First-principles data

| Crystal | Symmetry | Case | Method | Remark | Result |
|---|---|---|---|---|---|
| fluorite CaF₂ (111)/cubic ZnS (111)B, coincidence cell 3 | - | - | r²SCAN+rVV10 | - | work of separation 0.615 J/m²; shortest distance across 1.92 Å; interface dipole -0.114 eV |
| strontium manganese oxide (SrMn₂O₆) | P-31m | - | r2SCAN | - | Curie temperature 367 K; mean field temperature 674 K; Curie Weiss temperature 674 K; magnon bandwidth 351 meV |
| sodium erbium oxide (NaErO₂) | C2/c | Erᵢ | HSE06 | 4f levels left out | transition level above valence band (+3/+2) 5.15 eV; transition level below conduction band (+3/+2) 0.72 eV |
| lead tin selenide (PbSnSe₂) | P4/nmm | - | rVV10 | - | calculated band gap 0.00 eV |
| ZnGeSe2 | P3m1 | - | r2SCAN | signs depend on the cell's orientation | second-harmonic coefficient (d33) -95.5 pm/V; second-harmonic coefficient (d31) -61.4 pm/V; second-harmonic coefficient (d22) 58.4 pm/V |
| InP (indium phosphide) | - | In_P, at the allowed chemical potentials that minimize its formation energy | r²SCAN+rVV10 with HSE06 band edges | - | formation energy with Fermi level in mid gap 2.26 eV |
| CdZn2BiSb | P3m1 | 1 + 1 superlattice | PBEsol | - | volume 24.3 Å³ per atom |
| C₈H₈FNO | Cc | - | r²SCAN+rVV10 | - | electrons per atom (filled shells, C 2p) 2.7; band centre from the valence band top (filled shells, C 2p) -5.22 eV; electrons per atom (filled shells, H 1s) 0.6; band centre from the valence band top (filled shells, H 1s) -6.01 eV; electrons per atom (filled shells, O 2p) 4.7; band centre from the valence band top (filled shells, O 2p) -3.39 eV |
| Tm-Pd-Zn compound TmPdZn | P-62m | - | r2SCAN | - | mean Bader basin volume (Tm) 15.6 Å³; mean Bader basin volume (Pd) 23.5 Å³; mean Bader basin volume (Zn) 17.1 Å³ |
| amorphous Al40Si30Y30 oxide | - | - | r²SCAN+rVV10 | a learned potential made the glass | Cahill-Pohl minimum thermal conductivity at 300 K 1.1 W/(m K); Cahill-Pohl minimum thermal conductivity at high temperature 1.4 W/(m K); longitudinal speed of sound 6.37 km/s; transverse speed of sound 3.45 km/s |
| Nb-Co-Ir compound Nb₃Co₃Ir₂ | Pmmm | - | r2SCAN | - | states at the Fermi level 0.67 per eV per atom |
| non-crystalline Al₀.₇₇Ti₀.₂₃O₁.₆₁ | - | - | r²SCAN+rVV10 | a learned potential made the glass; this method failed its lab check; its conductivities tend to be low | Allen-Feldman thermal conductivity (100 K) 0.553 W/(m K); Allen-Feldman thermal conductivity (150 K) 0.873 W/(m K); Allen-Feldman thermal conductivity (200 K) 1.12 W/(m K); Allen-Feldman thermal conductivity (250 K) 1.30 W/(m K); Allen-Feldman thermal conductivity (400 K) 1.60 W/(m K); Allen-Feldman thermal conductivity (500 K) 1.70 W/(m K) |
| calcium ruthenium cadmium hydride (CaRuCdH₆) | Cm | - | HSE06+BSE | - | energy of the lowest bright exciton 3.571 eV; refractive index at 589 nm with excitons 2.512 |
| magnesium cadmium indium chloride (MgCdIn₂Cl₆) | P4mm | - | r²SCAN with spin–orbit coupling | - | valence spin splitting 0.00 meV; conduction spin splitting 0.00 meV |
| B2 Si1 Ta2 | Pmmn | - | r2SCAN | - | formation energy -0.69 eV per atom |
| TaVFe2 | P4/mmm | - | r2SCAN | - | nearest neighbours (V–Fe) 2.53 Å; nearest neighbours (Ta–Fe) 2.67 Å |
| Y-Zr-Ni compound YZrNi₂ | Amm2 | - | r2SCAN | - | field gradient Vzz (Y) -2.89 ×10²¹ V/m²; field gradient's asymmetry (Y) 0.90; field gradient Vzz (Zr) 2.75 ×10²¹ V/m²; field gradient's asymmetry (Zr) 0.78; quadrupole coupling size (Zr) 11.7 MHz; highest NQR line (Zr) 3.21 MHz |
| cobalt manganese selenide (CoMnSe₂) | P-4m2 | - | HSE06 | - | calculated band gap 1.20 eV |
| strontium magnesium nitride (SrMg₂N₂) | P-3m1 | Srᵢ, at the allowed chemical potentials that minimize its formation energy | r²SCAN with HSE06 band edges | further charges may be stable | formation energy with Fermi level at valence band top (charge 0) 7.17 eV |
| Ti-W-Cr compound TiW₂Cr | F-43m | - | r2SCAN | - | states at the Fermi level per eV per atom of its element (Ti 3d) 0.87; states at the Fermi level per eV per atom of its element (W 5d) 0.48; states at the Fermi level per eV per atom of its element (Cr 3d) 1.16 |
| Ge1 Si7 | Cm | - | r2SCAN | - | calculated smallest direct gap 1.097 eV |
| La3NiSn3Ge2 | P-62m | - | r2SCAN | - | formation energy -0.70 eV per atom |
| As2 Bi3 In7 Sb2 | R3m | - | MS-PBEl | doubtful: it includes the strain energy of another functional's geometry | formation energy -0.07 eV per atom |
| junction between Al₀.₁₂₅Ga₀.₈₇₅P and In₀.₂₅Al₀.₇₅P, pseudomorphic on GaP(001) | - | - | HSE06 with spin–orbit coupling | - | electron barrier from the first layer into the second -0.438 eV; hole barrier from the first layer into the second 0.224 eV; calculated first layer's gap 2.230 eV; calculated second layer's gap 2.017 eV |